[r2SCAN] Hf4 Pt1 Rh5 [C2/m] (remark: metallic, and in good metals electrons carry most of the heat): bulk over shear modulus = 2.77, longitudinal sound speed = 4.63 km/s, transverse sound speed = 2.29 km/s, mean sound speed = 2.57 km/s, Debye temperature = 300 K, minimum lattice thermal conductivity = 0.79 W/(m K)
[r²SCAN+U] CaMg14NiO16 [Pmmm]: bulk over shear modulus = 1.30, longitudinal sound speed = 9.38 km/s, transverse sound speed = 5.78 km/s, mean sound speed = 6.38 km/s, Debye temperature = 893 K, minimum lattice thermal conductivity = 2.6 W/(m K)
[r2SCAN] BaIr2GeP [I4mm] (remark: metallic, and in good metals electrons carry most of the heat): bulk over shear modulus = 1.80, longitudinal sound speed = 4.09 km/s, transverse sound speed = 2.31 km/s, mean sound speed = 2.57 km/s, Debye temperature = 277 K, minimum lattice thermal conductivity = 0.64 W/(m K)
[r²SCAN+rVV10] Se8 Ta2 Te1 [I422] (remark: metallic, and in good metals electrons carry most of the heat): bulk over shear modulus = 3.00, longitudinal sound speed = 2.57 km/s, transverse sound speed = 1.23 km/s, mean sound speed = 1.39 km/s, Debye temperature = 139 K, minimum lattice thermal conductivity = 0.32 W/(m K)
[r2SCAN] α-ZnAl2S4: bulk over shear modulus = 1.87, longitudinal sound speed = 7.04 km/s, transverse sound speed = 3.93 km/s, mean sound speed = 4.38 km/s, Debye temperature = 498 K, minimum lattice thermal conductivity = 1.2 W/(m K)
[r2SCAN] Ga2 Ru3 W1 [P4/mmm] (remark: metallic, and in good metals electrons carry most of the heat): bulk over shear modulus = 2.64, longitudinal sound speed = 5.48 km/s, transverse sound speed = 2.75 km/s, mean sound speed = 3.08 km/s, Debye temperature = 381 K, minimum lattice thermal conductivity = 1.1 W/(m K)
[r²SCAN+rVV10] C16H14Cu2I2S2 [P-1]: bulk over shear modulus = 2.13, longitudinal sound speed = 3.00 km/s, transverse sound speed = 1.61 km/s, mean sound speed = 1.80 km/s, Debye temperature = 231 K, minimum lattice thermal conductivity = 0.64 W/(m K)
[r2SCAN] Mg1 N4 Ti3 [Cmmm] (remark: metallic, and in good metals electrons carry most of the heat): bulk over shear modulus = 1.31, longitudinal sound speed = 10.4 km/s, transverse sound speed = 6.41 km/s, mean sound speed = 7.07 km/s, Debye temperature = 993 K, minimum lattice thermal conductivity = 2.9 W/(m K)
[r²SCAN+rVV10] Pb(SCN)2 [C2/c]: bulk over shear modulus = 2.03, longitudinal sound speed = 3.61 km/s, transverse sound speed = 1.97 km/s, mean sound speed = 2.20 km/s, Debye temperature = 248 K, minimum lattice thermal conductivity = 0.60 W/(m K)
[r2SCAN] Sc4ZrAl [Cmmm] (remark: metallic, and in good metals electrons carry most of the heat): bulk over shear modulus = 1.70, longitudinal sound speed = 5.71 km/s, transverse sound speed = 3.27 km/s, mean sound speed = 3.64 km/s, Debye temperature = 383 K, minimum lattice thermal conductivity = 0.86 W/(m K)
[r2SCAN] Co2Ni2Ir [C2/m] (remark: metallic, and in good metals electrons carry most of the heat): bulk over shear modulus = 2.45, longitudinal sound speed = 5.48 km/s, transverse sound speed = 2.82 km/s, mean sound speed = 3.15 km/s, Debye temperature = 416 K, minimum lattice thermal conductivity = 1.2 W/(m K)
[r2SCAN] Ag1 Au2 Zn8 [Immm] (remark: metallic, and in good metals electrons carry most of the heat): bulk over shear modulus = 3.77, longitudinal sound speed = 3.71 km/s, transverse sound speed = 1.64 km/s, mean sound speed = 1.85 km/s, Debye temperature = 221 K, minimum lattice thermal conductivity = 0.62 W/(m K)